{"compound": "triclinic C10H8I3N2Sb", "space_group": "P-1, no. 2", "method": "r2SCAN+rVV10 shifted to the HSE06 gap", "theoretical offset of the absorption onset above the band gap [eV]": 0.15, "direct absorption edge (α = 10 μm⁻¹) [eV]": 3.34, "optical absorption coefficient for vertical transitions at a wavelength of 589 nm [per μm]": 0.00, "ideal solar cell efficiency for a 0.5 μm thick absorber with direct absorption only [%]": 12.9}
{"compound": "rhombohedral aluminum monotelluride (AlTe)", "space_group": "R-3m, no. 166", "method": "r2SCAN+rVV10 shifted to the HSE06 gap", "theoretical offset of the absorption onset above the band gap [eV]": 1.05, "direct absorption edge (α = 10 μm⁻¹) [eV]": 3.15, "optical absorption coefficient for vertical transitions at a wavelength of 589 nm [per μm]": 0.00, "ideal solar cell efficiency for a 0.5 μm thick absorber with direct absorption only [%]": 7.2}
{"compound": "hexagonal Dy3BeCrS7", "space_group": "P6_3, no. 173", "method": "r2SCAN shifted to the HSE06 gap", "remark": "4f levels left out", "theoretical offset of the absorption onset above the band gap [eV]": 0.04, "direct absorption edge (α = 10 μm⁻¹) [eV]": 3.16, "optical absorption coefficient for vertical transitions at a wavelength of 589 nm [per μm]": 0.00, "ideal solar cell efficiency for a 0.5 μm thick absorber with direct absorption only [%]": 19.2}
{"compound": "triclinic C13H13N3O3", "space_group": "P-1, no. 2", "method": "r2SCAN+rVV10 shifted to the HSE06 gap", "theoretical offset of the absorption onset above the band gap [eV]": 0.01, "direct absorption edge (α = 10 μm⁻¹) [eV]": 2.24, "ideal solar cell efficiency for a 0.5 μm thick absorber with direct absorption only [%]": 22.1}